DFT results

MACE-MPA-0 (machine-learned potential) run on Ga3Al5PAs7 (space group R3m) finished: energy of formation = -0.45 eV/atom
r2SCAN + spin-orbit coupling run on Ni2RhSn (space group C2/m) finished: spin magnetisation = 0.20 T
r²SCAN run on Sc3Pd2 (space group P4/mbm) finished: elastic constant (C11) = 113 GPa, elastic constant (C12) = 101 GPa, elastic constant (C13) = 90.8 GPa, elastic constant (C33) = 107 GPa, elastic constant (C44) = 31.9 GPa, elastic constant (C66) = 17.5 GPa
r²SCAN run on Sr2Ca2NiCo3 (space group Pmm2), 1 + 1 superlattice (remark: doubtful: it includes the strain energy of another functional's geometry) finished: energy of formation = 0.23 eV/atom
r²SCAN run on ZrIrPdIn (space group F-43m) finished: theoretical band gap = 0.00 eV
PET-OMat-S (machine-learned potential) run on CsZnAs (space group P-6m2) (remark: without LO-TO splitting) finished: top optical phonon = 211 cm-1
r2SCAN+rVV10 run on Ni (111) in contact with rhombohedral trifluoride-type AlF3 (11−20) (remark: this method failed a lab check: a work of adhesion's change between two substrates) finished: work of separation = 0.30 J/m², work of adhesion (at most twice the metal's surface energy) = 0.30 J/m², contact angle = 151 degrees
HSE run on rock-salt gallium nitride(100) surface, GaN termination above GaN, from the bulk band edges finished: surface electron affinity = 3.26 eV; vs experimental value: GaN (P63mc): surface electron affinity = 4.1 eV (n-type)
r²SCAN run on IrAgZn2 (space group P4/mmm) finished: nearest neighbours (Ag–Zn) = 2.65 Å, nearest neighbours (Ir–Zn) = 2.65 Å
r2SCAN+rVV10 run on Nb (110) in contact with MnP-type NiSi (011) (remark: this method failed its lab check) finished: work of separation = 3.92 J/m², work of adhesion (at most twice the metal's surface energy) = 3.92 J/m², contact angle = 55 degrees
r²SCAN run on Rh6CuZn5 (space group Immm) finished: bulk modulus = 198 GPa
r²SCAN run on BiCu(PO4)2 (space group P21/m) (remark: has imaginary modes; may be too low, without LO-TO splitting) finished: highest phonon frequency = 1091 cm-1
r²SCAN run on La2Pt3InAl4 (space group P-4m2) finished: interband ε2 (0.5 eV) = 69, interband ε2 (0.75 eV) = 41, interband ε2 (1 eV) = 27, interband ε2 (1.25 eV) = 22, interband ε2 (1.5 eV) = 24, interband ε2 (2 eV) = 14
r²SCAN run on MnNiPdPt (space group Pmmm) (remark: metallic, and in good metals electrons carry most of the heat) finished: bulk over shear modulus = 2.21, longitudinal sound speed = 4.84 km/s, transverse sound speed = 2.57 km/s, mean sound speed = 2.87 km/s, Debye temperature = 357 K, minimum lattice thermal conductivity = 0.97 W/(m K)
r²SCAN run on BeSnP2 (space group I-42d), at 300 K finished: frequency below which heat is carried (50%) = 61 cm-1, frequency below which heat is carried (90%) = 102 cm-1
r²SCAN run on Sr2MgPd4As3 (space group P-4m2) finished: states at the Fermi level per eV per atom of its element (Sr 4d) = 0.36, states at the Fermi level per eV per atom of its element (Pd 4d) = 0.39, states at the Fermi level per eV per atom of its element (As 4s) = 0.043, states at the Fermi level per eV per atom of its element (As 4p) = 0.56
HSE run on Mg4ZnO5 (space group R-3m) finished: theoretical least direct gap = 5.32 eV, density = 4.30 g/cm³, energy above competing phases = 26 meV/atom
r²SCAN run on Mg2NiCuGa4 (space group Amm2) finished: nearest neighbours (Ni–Ga) = 2.43 Å, nearest neighbours (Cu–Ga) = 2.48 Å, nearest neighbours (Mg–Ni) = 2.62 Å, nearest neighbours (Mg–Cu) = 2.63 Å
the study of adsorption in HSE06 (starting from r2SCAN's structures) run on CdZn3Se4(100) surface (space group P-43m) finished: adsorption energy of CO by HSE06 = -0.08 eV
HISS run on Hf4TaW3Si4 (space group I-42m) finished: theoretical band gap = 0.00 eV
GGA-PBEsol run on LaGaAl (space group P6_3/mmc) finished: bulk modulus = 70 GPa
r²SCAN run on HfTi6Bi (space group Amm2) finished: volume = 19.0 Å³/atom
r²SCAN run on Cu2CdSnSe2S2 (space group Fmm2) finished: net moment = 0.00 μB/atom
r²SCAN run on Mg4Bi2AsPO12 (space group Amm2), at 1.5 GPa finished: lowest optical phonon at the zone centre (negative if imaginary) = -25.56 cm⁻¹, mean electronic relative permittivity = 3.396, long-wavelength refractive index (mean over directions) = 1.843
r2SCAN+rVV10 run on FrRbAs3 (space group Fmmm) finished: mean Bader charge (Fr) = 0.75 e, mean Bader charge (Rb) = 0.77 e, mean Bader charge (As) = -0.51 e
r2SCAN+rVV10 run on BaAg2BiSb (space group P4/nmm) finished: volume = 27.7 Å³/atom
r²SCAN run on Ba8Be24O31 (space group P-6) finished: bulk modulus = 135 GPa
r2SCAN+U shifted to the HSE06 gap run on Ba2CaCuNi2F14 (space group Cc) finished: theoretical onset above band gap = 0.07 eV, onset of direct absorption at 10 per μm = 1.31 eV, direct absorption at 589 nm = 6.8 per μm, efficiency of an ideal solar cell 0.5 μm thick by direct absorption = 26.6 %
r2SCAN + spin-orbit coupling run on RbLuMgSe3 (space group Cmcm) finished: valence spin splitting = 0.00 meV, valence spin splitting coefficient α = 0.00 eV Å, conduction spin splitting = 0.00 meV, conduction spin splitting coefficient α = 0.00 eV Å
r²SCAN run on Sr4Ir3C5 (space group C2/m) finished: energy of formation = -0.23 eV/atom
r2SCAN+rVV10 run on Tl2CaUSe4 (space group P2/m) finished: field gradient Vzz (Ca) = 0.72 ×10²¹ V/m², field gradient's asymmetry (Ca) = 0.39, quadrupole coupling size (Ca) = 0.714 MHz, highest NQR line (Ca) = 0.151 MHz
r2SCAN + spin-orbit coupling run on Mn3Co (space group Cmcm) finished: orbital moments (spins along b, Co) = 0.047 μB, orbital moments (spins along c, Co) = 0.046 μB